Computed values

[r²SCAN+rVV10 with HSE06 band edges] Sr5SeS4 (No. 12), sulfur-on-selenium antisite defect, in the growth that favours it most: defect formation energy E^f for a mid-gap Fermi level = -0.03 eV
[r²SCAN with HSE06 band edges] double perovskite Sr2YSbO6, antimony monovacancy, in the growth that favours it most (remark: further charges may be stable): defect formation energy E^f for a mid-gap Fermi level = 5.67 eV
[r²SCAN with HSE06 band edges] SrSnTeO6 (No. 149), lanthanum dopant on a strontium site, in the growth that favours it most (remark: further charges may be stable): defect formation energy E^f for a mid-gap Fermi level = -0.55 eV
[r²SCAN with HSE06 band edges] Al2CS (P-4m2), Fe on Al's site, in the growth that favours it most: defect formation energy E^f for a mid-gap Fermi level = 2.01 eV
[r²SCAN with HSE06 band edges] Y2ZnS4 (No. 62), fluorine dopant on a sulfur site, site 4c at 0.07 0.25 0.74, in the growth that favours it most: defect formation energy E^f for a mid-gap Fermi level = 0.70 eV
[r²SCAN with HSE06 band edges] polar orthorhombic zirconia, arsenic dopant on a zirconium site, in the growth that favours it most: defect formation energy E^f for a mid-gap Fermi level = 1.17 eV
[r²SCAN with HSE06 band edges] ZnSnAsP (No. 24), tin-on-zinc antisite defect, in the growth that favours it most (remark: further charges may be stable): defect formation energy E^f for a mid-gap Fermi level = 0.70 eV
[r²SCAN with HSE06 band edges] MgHgZn2S4 (No. 121), mercury monovacancy, in the growth that favours it most (remark: further charges may be stable): defect formation energy E^f for a mid-gap Fermi level = 1.88 eV